DFT results

Q: What does GGA-PBEsol give for B1 BaO?
A: The conventional cell volume (Z = 4) is 167.4 Å³ and the volume per atom is 20.93 Å³.

Task: estimate the r2SCAN+rVV10 result for KCrTe2 [Fd-3m].
Answer: volume of the unit cell (64 atoms) 1830 Å³ and volume per atom 28.60 Å³

Q: What does GGA-PBEsol give for Ni8Pd2Al5Ga [I4/mmm]?
A: The cell volume V is 380.7 Å³, the number of formula units Z is 2 and the volume per atom is 11.90 Å³.

Task: estimate the r²SCAN result for HfAu2 [I4/mmm].
Answer: cell volume (6 atoms) 110.1 Å³

Task: estimate the r²SCAN result for La2PdCuGe2 [P-6m2].
Answer: unit cell volume (Z = 1) 136.1 Å³ and volume per atom 22.69 Å³

Q: What does rev-vdW-DF2 give for LiFeI4 [C2/m]?
A: The unit cell volume is 370.2 Å³ and the number of atoms in the cell is 12.

Q: What does BEEF-vdW give for bcc Li?
A: The unit cell volume is 39.36 Å³, the number of atoms in the cell is 2 and the volume per atom is 19.68 Å³.

Task: estimate the PET-OMAD-S (machine-learned potential) result for ScInN2 [I41/amd].
Answer: unit cell volume 190.4 Å³ and number of formula units Z 4

Q: What does r²SCAN give for K3Ag3F13 [P-1]?
A: The volume of the conventional unit cell (19 atoms) is 310.7 Å³.

Task: estimate the HSE result for Ca2SnGeSe4 [P2/m].
Answer: cell volume 207.6 Å³ and number of formula units Z 1

Task: estimate the r²SCAN result for ZnBeS2 [Pmc21].
Answer: unit cell volume 135.0 Å³ and number of formula units Z 2

Task: estimate the GGA-PBEsol result for Mo2WNi3P3 [Amm2].
Answer: cell volume 216.1 Å³ and number of atoms in the cell 18

Task: estimate the r²SCAN result for Na5O(OH)3 [Cm].
Answer: unit-cell volume (Z = 2) 310.3 Å³ and volume per atom 12.93 Å³

Q: What does r²SCAN give for antifluorite Ca2Ge?
A: The volume of the unit cell (12 atoms) is 368.9 Å³ and the volume per atom is 30.74 Å³.

Task: estimate the GGA-PBEsol result for ZrTaC [C2/m].
Answer: unit cell volume 180.0 Å³ and number of formula units Z 4

Task: estimate the r²SCAN result for Ba2HFI2 [P-4m2].
Answer: unit cell volume (6 atoms) 175.2 Å³